DFT results

With r2SCAN meta-GGA, we obtain for La3Si4 (Immm) a calculated band gap of 0.00 eV. Calculations on substitutional barium on the potassium site (Ba_{K}) in K3MnCrO8 (R3m) (site 3a at 0 0 0.19) with r2SCAN with HSE06 band edges (remark: further charges may be stable; Its formation energy is below zero at every Fermi level, so either the crystal takes up this defect in bulk, or a competing phase that would limit it isn't listed) yield a (+/0) charge transition level above the VBM of 0.68 eV and a (+/0) charge transition level below the CBM of 1.37 eV. Calculations on ScPdZn (I4mm) with r2SCAN meta-GGA yield a plasma energy of 3.99 eV, a √⟨v_F²⟩ of 5.30 ×10⁵ m/s, a product of resistivity and mean free path of 17.1 ×10⁻¹⁶ Ω m², a lowest plasma frequency ωp of 2.82 eV, a maximum plasma frequency of 4.46 eV and a best-axis ρλ of 14.1 ×10⁻¹⁶ Ω m². Calculations on Ag2ZnSiSe2Te2 (C2) (+2% uniaxial strain along [100]) with r2SCAN meta-GGA yield a calculated minimum vertical band gap of 0.690 eV.